Calculated properties

| Formula | Space group | System | Functional | Remark | Result |
|---|---|---|---|---|---|
| GeVI4 | C2/m | - | HSE06 hybrid DFT | - | magnitude of the largest V magnetic moment within atomic spheres 2.71 μ_B |
| SnMgCa | Pnma, #62 | - | r2SCAN, for the best-conducting or the mean polarisation | - | photon energy at which the imaginary part of the interband dielectric function reaches 1 (highest-conductivity polarization or polarization average) 0.87 eV |
| Al₃Cr₄Nb₂C₃ | C2/c, #15 | - | r2SCAN meta-GGA | - | E_form -0.32 eV atom⁻¹ |
| CsSb2F7 | C2/c | electrons | r2SCAN with spin–orbit coupling | - | thermoelectric power (TEP) at 300 K with doping of 1e+18 per cubic centimetre -573 μV/K; thermoelectric power (TEP) at 300 K with doping of 1e+19 per cubic centimetre -376 μV/K; thermoelectric power (TEP) at 300 K with doping of 1e+20 per cubic centimetre -187 μV/K; thermoelectric power (TEP) at 300 K with doping of 1e+21 per cubic centimetre -40 μV/K |
| LaOS(111)/InGaP₂(100) [zincblende (110)] heterointerface | - | - | r2SCAN+rVV10 with HSE06 band edges | - | valence band discontinuity ΔEv (positive if higher in LaOS) 0.23 eV; conduction band discontinuity ΔEc (positive if higher in LaOS) 0.97 eV |
| Ti3Pd2 | P4/mmm | (110) surface, 4.0 Å film | r2SCAN+rVV10 | - | total magnetic moment per atom 0.53 Bohr magnetons per atom |
| Nb₂LiNa₂O₆ | C2/m, #12 | - | r2SCAN meta-GGA | - | total magnetic moment per atom 0.00 Bohr magnetons per atom |
| Bi₂BaO₄ | C2/m, #12 | (001) slab, top layer O, then BaBi, from the bulk band edges | r2SCAN+rVV10 | - | CBM depth below vacuum 1.84 eV |
| NiTiP₂O₈ | R3, #146 | - | r2SCAN+U | - | average partial charge on nickel by Bader partitioning 1.47 e; average partial charge on titanium by Bader partitioning 2.48 e; average partial charge on phosphorus by Bader partitioning 3.90 e; average partial charge on oxygen by Bader partitioning -1.47 e |
| huangite CaAl₆S₄O₂₈H₁₂ | - | - | r2SCAN+rVV10 | - | Ca c-axis RMS displacement at 298 K 0.085 Å; root-mean-square displacement of calcium perpendicular to the c axis at 298 K 0.131 Å; Al c-axis RMS displacement at 298 K 0.081 Å; root-mean-square displacement of aluminum perpendicular to the c axis at 298 K 0.064 Å; H c-axis RMS displacement at 298 K 0.170 Å; root-mean-square displacement of hydrogen perpendicular to the c axis at 298 K 0.142 Å |
| NaCu4S4 | P-3m1 | - | AM05 | - | density of electronic states g(E) within roughly 0.2 eV on either side of the Fermi level 0.282 states/eV per atom |
| Al₄Cu₄Ba₃ | I4̄3m, #217 | - | r2SCAN meta-GGA | - | interband imaginary permittivity ε″ at 0.5 eV 47; interband imaginary permittivity ε″ at 0.75 eV 51; interband imaginary permittivity ε″ at 1 eV 39; interband imaginary permittivity ε″ at 1.25 eV 35; interband imaginary permittivity ε″ at 1.5 eV 21; interband imaginary permittivity ε″ at 2 eV 16 |
| MoRe₂Te₆ | C2/m, #12 | using the Ta₂MoTe₆ cell parameters | SCAN | - | density of electronic states g(E) within roughly 0.2 eV on either side of the Fermi level 0.801 states/eV per atom |
| I41/amd ZrSiO4(110) on P42/mnm RuO2(100) | - | - | r2SCAN+rVV10 | this method missed its lab check | film-normal component of the film material's bulk static dielectric tensor 12.5; ion-clamped dielectric constant of the film's bulk crystal perpendicular to the film plane 3.83 |
| ULi₂Se₃ | Cmmm, #65 | - | r2SCAN meta-GGA | - | E_above_hull 21 meV atom⁻¹; cohesion energy 4.21 eV atom⁻¹; density 5.40 g/cm^3; E_form (SOC) -1.509 eV atom⁻¹ |
| beta-Ga₂O₃ | - | S replacing O next to S replacing O (SO–SO) | HSE06 hybrid DFT | S_O–S_O(+4) may not be converged; the host may rearrange around S_O–S_O(+4) | metastable trap level Et − Ev (+4/+3) 0.98 eV; metastable trap depth Ec − Et (+4/+3) 3.20 eV |
| Nb₂TiB₆ | P6/mmm, #191 | - | r2SCAN meta-GGA | - | interband imaginary permittivity ε″ at 0.5 eV 47; interband imaginary permittivity ε″ at 0.75 eV 38; interband imaginary permittivity ε″ at 1 eV 28; interband imaginary permittivity ε″ at 1.25 eV 24; interband imaginary permittivity ε″ at 1.5 eV 19; interband imaginary permittivity ε″ at 2 eV 16 |
| Bi₂SnSr₂ | Immm, #71 | - | GGA-PBEsol | - | density of electronic states g(E) within roughly 0.2 eV on either side of the Fermi level 0.429 states/eV per atom |
| RbLi2BiCl6 | R-3 | - | r2SCAN+rVV10 | - | elastic modulus c15 2.3 GPa |
| PtNiHf₅Ti | Pmm2, #25 | - | GGA-PBEsol | - | E_form -0.31 eV atom⁻¹ |
| Ag₆GeO₈Se | I4₁/amd, #141 | - | r2SCAN meta-GGA | - | interband imaginary permittivity ε″ at 0.5 eV 0.01; interband imaginary permittivity ε″ at 0.75 eV 0.09; interband imaginary permittivity ε″ at 1 eV 0.26; interband imaginary permittivity ε″ at 1.25 eV 1.0; interband imaginary permittivity ε″ at 1.5 eV 1.5; interband imaginary permittivity ε″ at 2 eV 1.2 |
| amorphous Si–N–O (36.4 at.% Si, 18.2 at.% N and 45.5 at.% O) | - | holes trapped by the film itself, arithmetic mean over sites | r2SCAN meta-GGA | the same calculation in HSE06 failed its lab check in oxides; a learned potential made the glass; only 2 of 6 sites gave a value | trap level Et − Ev (+2/+1) -2.04 eV; trap level Et − Ev (+2/0) -1.20 eV |
| o-HfO₂ | Pca2₁, #29 | H in an interstitial position next to Mg replacing Hf (Hᵢ–Mg(Hf)) | HSE06 hybrid DFT | - | total magnetization for charge state q = -1 0 μ_B; total magnetization for charge state q = -3 0 μ_B |
| GaAl5P5As | P3m1 | -1.2% biaxial strain in the (0001) plane | GGA-PBEsol | - | harmonic average of the effective mass of holes over crystal directions 0.366 m0; ΔE vs. the undeformed cell 3.565 meV atom⁻¹; direction-averaged in-plane stress σip (positive for tension) -2.277 GPa |
| AlPt₂Sr | R3̄m, #166 | - | GGA-PBEsol | - | density of electronic states g(E) within roughly 0.2 eV on either side of the Fermi level 0.374 states/eV per atom; average Fermi velocity 6.241 10⁵ m/s; Hill shear modulus 32.85 GPa; polycrystalline Young's modulus (Hill) 85.63 GPa; C11 142.2 GPa; C12 56.37 GPa |
| Al₂Ru | I4/mmm, #139 | uniaxial [001] strain of +2.25% | GGA-PBEsol | - | lowest optical phonon frequency at Γ (imaginary shown as negative) 242.3 cm^-1 |
| Na₂Si₂S₅ | Cmcm, #63 | temperature: 300 K | r2SCAN meta-GGA | - | median mean free path of heat-carrying phonons 9.5 nm; v_median of heat-carrying phonons 1.9 km/s; median lifetime of heat-carrying phonons 5.0 ps |
| Sn₃PbCs₄Cl₁₂ | Im3̄m, #229 | - | r2SCAN+rVV10 | - | first-neighbor distance r(Sn–Cl) 2.74 Å; first-neighbor distance r(Pb–Cl) 2.81 Å; first-neighbor distance r(Cs–Cl) 3.92 Å |
| La₄P₃Sb | Cmmm, #65 | - | r2SCAN meta-GGA | - | cell volume per atom 29.7 Å³/atom |
| AlGa₃Ag₄Sr₂ | P4̄m2, #115 | - | r2SCAN meta-GGA | - | first-neighbor distance r(Ag–Ga) 2.63 Å; first-neighbor distance r(Ag–Al) 2.66 Å; first-neighbor distance r(Sr–Ag) 3.42 Å |
| Ta2Mn3Al | P63/mmc | - | r2SCAN meta-GGA | - | Fermi-level DOS projected onto Ta 5d orbitals (per eV per Ta atom) 0.53; Fermi-level DOS projected onto Mn 3d orbitals (per eV per Mn atom) 0.48; Fermi-level DOS projected onto Al 3p orbitals (per eV per Al atom) 0.12 |
| W₃NbTa₄ | Pmmm, #47 | - | r2SCAN meta-GGA | - | elastic modulus c44 76.4 GPa; elastic modulus c55 57.6 GPa; elastic modulus c66 52.5 GPa |